Compound	Space group	Method	Result
Ba₂ZnAs₂	Ibam	DFT-r2SCAN	unit-cell volume (20 atoms) 614.8 Å³; volume per atom 30.74 Å³
Co₂Ni₂AlSi₇	Fmm2	DFT-r2SCAN	cell volume V (Z = 4) 618.5 Å³
SnPbO₂	Cmc2₁	rev-vdW-DF2	unit-cell volume 291.7 Å³; number of atoms in the cell 16; volume per atom 18.23 Å³
Rb₂GdYO₄	P2/m	r2SCAN+rVV10	conventional cell volume (Z = 1) 137.3 Å³; volume per atom 17.16 Å³
orthorhombic YAlO₃	-	r2SCANh	unit cell volume 202.2 Å³; number of atoms in the cell 20
KHS	P4/nmm	DFT-r2SCAN	unit-cell volume 134.8 Å³; number of atoms in the cell 6
CuFe₃O₆	R32	DFT-r2SCAN	unit-cell volume (hexagonal axes) 592.8 Å³; number of formula units Z 6; volume per atom 9.880 Å³
ZrOSe	R-3m	r2SCAN+rVV10	volume of the conventional unit cell (hexagonal axes) 323.8 Å³; number of atoms in the cell 18
Ag3In5	Cm	HISS	conventional cell volume 357.7 Å³; number of formula units Z 2; volume per atom 22.36 Å³
Ga₃N₂As	P3m1	HSEsol	unit-cell volume (12 atoms) 171.5 Å³
C3ClN	P21/m	HSE06+D3	unit cell volume (10 atoms) 189.5 Å³
RhGe	Pnma	PET-MAD-S 1.6 (machine-learned potential)	cell volume V 122.2 Å³; number of atoms in the cell 8